Calculated properties

[r2SCAN meta-GGA] Ni2YAs3 (space group I4/mmm): volumetric mass density = 6.54 g/cm3, E_hull (compound itself excluded from the hull) = 130 meV/atom, E_coh = 4.34 eV atom⁻¹, DOS(E_F) = 0.44 per eV per atom
[r2SCAN meta-GGA] CrLi8O6 (space group P63cm): volumetric mass density = 2.44 g/cm3, E_hull (compound itself excluded from the hull) = 6 meV/atom, E_coh = 4.31 eV atom⁻¹
[r2SCAN meta-GGA] Zr2MgSc (space group Fm-3m): volumetric mass density = 4.61 g/cm3, E_coh = 4.11 eV atom⁻¹, DOS(E_F) = 1.30 per eV per atom
[r2SCAN+rVV10] Bi3Ba2K3 (space group Fmmm): volumetric mass density = 4.93 g/cm3, E_coh = 2.63 eV atom⁻¹
[r2SCAN meta-GGA] ScSrCl5 (space group P21/c): volumetric mass density = 2.54 g/cm3, E_hull (compound itself excluded from the hull) = 34 meV/atom, E_coh = 4.35 eV atom⁻¹
[r2SCAN meta-GGA] La4BiO9S3H (space group Pm): volumetric mass density = 5.59 g/cm3, E_coh = 5.65 eV atom⁻¹
[DFT (PBE)] half-Heusler PbPtZr: volumetric mass density = 11.90 g/cm3, E_hull (compound itself excluded from the hull) = 14 meV/atom, E_coh = 5.61 eV atom⁻¹
[r2SCAN meta-GGA] CuRh3LaSi (space group P-6m2): volumetric mass density = 9.00 g/cm3, E_hull (compound itself excluded from the hull) = 34 meV/atom, E_coh = 5.52 eV atom⁻¹, DOS(E_F) = 0.54 per eV per atom
[r2SCAN meta-GGA] AlMg3Y3Si2 (space group P-62m): volumetric mass density = 3.53 g/cm3, E_coh = 3.89 eV atom⁻¹, DOS(E_F) = 0.57 per eV per atom
[r2SCAN meta-GGA] BaSr2WO6 (space group F-43m): volumetric mass density = 6.28 g/cm3, E_hull (compound itself excluded from the hull) = 86 meV/atom, E_coh = 5.97 eV atom⁻¹
[r2SCAN+rVV10] Sr3Rh4Pd2Zn6 (space group I4/mmm): volumetric mass density = 7.50 g/cm3, E_coh = 3.62 eV atom⁻¹, DOS(E_F) = 0.336 per eV per atom
[r2SCAN+rVV10] TlOs2P2 (space group I4/mmm): volumetric mass density = 10.58 g/cm3, E_hull (compound itself excluded from the hull) = 285 meV/atom, E_coh = 5.41 eV atom⁻¹, DOS(E_F) = 0.50 per eV per atom
[r2SCAN meta-GGA] Mn4CsN3 (space group P4/mmm): volumetric mass density = 5.41 g/cm3, E_hull (compound itself excluded from the hull) = 163 meV/atom, E_coh = 3.84 eV atom⁻¹
[r2SCAN+U] VMnNaO4 (space group P-3): volumetric mass density = 3.32 g/cm3
[r2SCAN+rVV10] ScYSCl2 (space group P3m1): volumetric mass density = 3.54 g/cm3, E_hull (compound itself excluded from the hull) = 12 meV/atom, E_coh = 5.18 eV atom⁻¹, DOS(E_F) = 0.38 per eV per atom
[r2SCAN meta-GGA] ThC7 (space group C2/m): volumetric mass density = 6.02 g/cm3, E_hull (compound itself excluded from the hull) = 73 meV/atom, E_coh = 7.48 eV atom⁻¹, DOS(E_F) = 0.28 per eV per atom
[r2SCAN+U] MnCuKO4 (space group P21/m): volumetric mass density = 4.01 g/cm3
[r2SCAN meta-GGA] Li7Ag (space group Cmmm): volumetric mass density = 1.77 g/cm3, E_coh = 1.79 eV atom⁻¹, DOS(E_F) = 0.415 per eV per atom
[r2SCAN meta-GGA] CoNiO2 (space group P4/mmm): volumetric mass density = 6.71 g/cm3, E_hull (compound itself excluded from the hull) = 74 meV/atom, E_coh = 4.88 eV atom⁻¹
[DFT (PBE)] ReLaC (space group P42/mmc): volumetric mass density = 9.61 g/cm3, E_coh = 6.45 eV atom⁻¹, DOS(E_F) = 0.99 per eV per atom
[r2SCAN meta-GGA] V2CeO7 (space group Cmc21): volumetric mass density = 4.89 g/cm3, E_hull (compound itself excluded from the hull) = 89 meV/atom, E_coh = 6.09 eV atom⁻¹
[r2SCAN meta-GGA] ReTa2B2 (space group P4/mbm): volumetric mass density = 15.89 g/cm3, E_hull (compound itself excluded from the hull) = -55 meV/atom, E_coh = 7.94 eV atom⁻¹, DOS(E_F) = 0.29 per eV per atom
[r2SCAN meta-GGA] hexagonal GaHoO3 (space group P63cm): volumetric mass density = 7.75 g/cm3, E_hull (compound itself excluded from the hull) = 29 meV/atom
[DFT (PBE)] In4Mg2K (space group Cmmm): volumetric mass density = 4.55 g/cm3, E_hull (compound itself excluded from the hull) = 44 meV/atom, E_coh = 1.96 eV atom⁻¹, DOS(E_F) = 0.47 per eV per atom